compound & space group & case & method & remark & result \\
\hline
Ti2In & I4/mmm & - & PBE+SOC & - & density of states within about 0.2 eV of the Fermi level 1.142 states/eV per atom; mean Fermi velocity 2.563 10⁵ m/s \\
alpha-elemental tin & Fd-3m & (001) plane strained biaxially by +3% & rSCAN & - & density of states within about 0.2 eV of the Fermi level 0.049 states/eV per atom \\
TaWO4 & Cmmm & - & WC & doubtful & density of states within about 0.2 eV of the Fermi level 0.423 states/eV per atom \\
HfRuPdSi2 & I-4m2 & - & DFT (PBE) & - & density of states within about 0.2 eV of the Fermi level 0.411 states/eV per atom \\
TaTiNbN3 & I4mm & - & LAK & - & density of states within about 0.2 eV of the Fermi level 0.427 states/eV per atom \\
A15 Ta3Sb & - & - & DFT (PBE) & - & density of states within about 0.2 eV of the Fermi level 0.344 states/eV per atom \\
fluorite-type lutetium dihydride & Fm-3m & at p = 4 GPa & DFT (PBE) & - & density of states within about 0.2 eV of the Fermi level 0.188 states/eV per atom; mean Fermi velocity 7.319 10⁵ m/s \\
MgPb3 & P-6m2 & (11-20)-oriented surface, 3.5 Å slab & optB88-vdW & doubtful & density of states within about 0.2 eV of the Fermi level 0.619 states/eV per atom \\
CaF2-type cobalt disilicide & - & ε_[110] = +2%, uniaxial & r2SCAN meta-GGA & - & density of states within about 0.2 eV of the Fermi level 0.326 states/eV per atom; mean Fermi velocity 7.731 10⁵ m/s; energy relative to the unstrained cell 3.647 meV/atom; uniaxial stress, positive in tension 4.791 GPa \\
Li2PdAg & Fm-3m & - & PBEsol+SOC & - & density of states within about 0.2 eV of the Fermi level 0.240 states/eV per atom; mean Fermi velocity 9.632 10⁵ m/s \\
W2VN3 & P-6m2 & at the lattice parameters of Nb2VN3 & AM05+SOC & - & density of states within about 0.2 eV of the Fermi level 0.517 states/eV per atom \\
molybdenum monophosphide & P-6m2 & ε_[1-100] = +1.5%, uniaxial & DFT (PBEsol) & - & density of states within about 0.2 eV of the Fermi level 0.398 states/eV per atom; mean Fermi velocity 6.114 10⁵ m/s; Drude plasma energy (mean over directions) 5.514 eV; resistivity times mean free path, ρλ (mean over directions) 10.91 10⁻¹⁶ Ω m²; energy relative to the unstrained cell 2.895 meV/atom; uniaxial stress, positive in tension 4.286 GPa \\